Calculated properties

We ran r2SCAN+rVV10 on Pm-3m BaMoO3(100) on P-4m2 Ga2AsP(001) [zincblende (100)], fit 4 and found that its shortest nearest-neighbour distance across the interface is 1.92 Å and its interfacial dipole is -0.810 eV. We ran r2SCAN+rVV10 on SiC(110) (zinc blende structure) covered by NiAl(110) (remark: this method failed its lab check) and found that its work of separation W_sep is 2.86 J/m2, its Wad (capped at 2γ_metal) is 2.86 J/m2 and its equilibrium contact angle is 65 deg. When Sn₃O₄ (P2₁/c, No. 14) is calculated with r2SCAN+rVV10, the high-frequency edge of the phonon DOS is 723 1/cm, the mean vibrational frequency is 318 1/cm, the TD derived from the average phonon frequency is 610 K, the largest phonon band gap is 92 1/cm, the zero-point energy (ZPE) is 59.2 meV atom⁻¹ and the isochoric specific heat capacity (298 K) is 0.331 J/(g K). When amorphous Ge₂₁S₂₀Se₄₇Te₁₂ is calculated with r2SCAN+rVV10 (remark: a learned potential made the glass; this method failed its lab check; its conductivities tend to be low), the AF thermal conductivity at 300 K is 0.129 W m-1 K-1 and the thermal diffusivity a (T = 300 K) is 0.102 mm²/s. We ran hybrid DFT (HSE06) on NaIn₃P₂Te₂ (P-4m2, No. 115) (biaxial ε∥ = -1%, (001) plane) and found that its frequency of the lowest Γ-point optical mode (negative values denote imaginary frequencies) is 26.78 1/cm. When MgVO2 (R-3m) (at 300 K) is calculated with r2SCAN+U, the κph is 31 W m-1 K-1, the monoisotopic lattice thermal conductivity is 33 W m-1 K-1, the lattice thermal conductivity κL for 100 nm grains is 19 W m-1 K-1, the phonon thermal diffusivity is 9.5 mm²/s, the CV is 3.26 MJ/(m³ K) and the anharmonic phonon line width in % of frequency (heat-capacity-weighted average) is 0.62. We ran r2SCAN+rVV10 on LaScO₃(100) (orthorhombic perovskite type) covered by Al(111) and found that its interfacial distance is 2.10 Å. When AlSiP₃ (Pnma, No. 62) is calculated with DFT (r2SCAN), the one-dimensional r.m.s. amplitude of vibration of aluminum atoms at 298 K is 0.086 Å, the one-dimensional r.m.s. amplitude of vibration of silicon atoms at 298 K is 0.074 Å and the one-dimensional r.m.s. amplitude of vibration of phosphorus atoms at 298 K is 0.072 Å. We ran DFT (r2SCAN) on PtAuSn₄ (P4/mmm, No. 123) and found that its unscreened free-electron (Drude) plasma energy is 6.01 eV, its minimum unscreened plasma energy over polarizations is 5.69 eV, its lowest plasmon excitation energy is 13.36 eV, its Q_LSP (−ε′/ε″) at 633 nm is 0.71, its solar absorptivity of the opaque material is 31 % and its VLT (10 nm film) is 23 %. We ran r2SCAN+rVV10 on a film of orthorhombic Zn₂SnO₄(010) [spinel (110)] on cubic NaBr(110) and found that its work of separation W_sep is 0.83 J/m2, its shortest nearest-neighbour distance across the interface is 2.24 Å and its interfacial dipole is 0.29 eV. We ran DFT (r2SCAN) on Mg2Ir5InB2 (P4/mbm) and found that its D(EF) is 0.25 per eV per atom. We ran DFT (r2SCAN) on PrMo2Si2C (P4/mmm) and found that its CIE 1976 lightness is 76, its CIE a* is 3, its yellowness (b*) is 5 and its CIELAB chroma C* is 6. When TaAl₃ (I4/mmm, No. 139) is calculated with DFT (r2SCAN), the CIE 1976 lightness is 76, the CIE a* is 5, the yellowness (b*) is -1 and the CIELAB chroma C* is 5. We ran r2SCAN+rVV10 on C₁₅H₁₀BrFO₃S (P-1, No. 2) and found that its effective mass of electrons is 6.90 m₀. We ran DFT (r2SCAN) on Sc₃RhO (Cmcm, No. 63) (remark: metallic, and in good metals electrons carry most of the heat) and found that its Pugh ratio (K/G) is 2.82, its vl is 5.93 km s⁻¹, its shear sound velocity is 2.91 km s⁻¹, its mean acoustic wave velocity is 3.27 km s⁻¹, its T_Debye is 385 K and its minimum lattice thermal conductivity is 1.0 W m-1 K-1. We ran r2SCAN+rVV10 on a film of c-BN(110) on cubic GaN(110) and found that its work of separation W_sep is 1.13 J/m2, its shortest nearest-neighbour distance across the interface is 1.45 Å and its interfacial dipole is 2.05 eV. We ran r2SCAN+rVV10 on HgCd₂ (P6₃/mmc, No. 194) and found that its cell volume per atom is 22 Å³/atom. We ran DFT-PBEsol on Pt₈GaCu₇ (P2/m, No. 10) (two widely spaced dopants) and found that its density of states within about 0.4 eV of the Fermi energy is 0.497 states/eV per atom. We ran hybrid DFT (HSE06) on Ag₃Ga (Pm-3m, No. 221) and found that its density of states within about 0.2 eV of the Fermi energy is 0.281 states/eV per atom and its mean Fermi velocity ⟨vF⟩ is 12.86 10⁵ m/s. We ran DFT (r2SCAN) on SrCa₃Pd (Pm-3m, No. 221) and found that its μ0M is 0.022 T and its spin polarization at EF is -36 %. We ran DFT (r2SCAN) on Y₃Pt₂AuZn₃ (P-62m, No. 189) and found that its DOS at the Fermi level (SOC included) is 0.66 per eV per atom. We ran DFT (LDA) on Ta at the Fe position in awaruite (Ni₃Fe) (substituted fraction x = 1/8) and found that its density of states within about 0.4 eV of the Fermi energy is 1.017 states/eV per atom, its spin polarisation of the electronic states near the Fermi level is -50.32 %, its M_tot per cell is 32.07 μB and its maximum spin magnetic moment on a single atom is 2.834 μB. When Si at the Zr position neighboring F in an interstitial position in m-ZrO₂ is calculated with hybrid DFT (HSE06) (remark: some electrons of Si_Zr–F_i(-3) may be the host's own; Si_Zr–F_i can rearrange into a lower defect; shallow levels aren't counted), the most negative thermodynamically stable charge state is -3 e. When CePa₃O₈ (R-3m, No. 166) is calculated with DFT (r2SCAN), the convex hull distance ΔE_hull is 15 meV atom⁻¹, the cohesive energy of the solid is 7.72 eV/atom, the mass density is 9.68 g/cm3 and the formation energy with SOC is -3.922 eV/atom.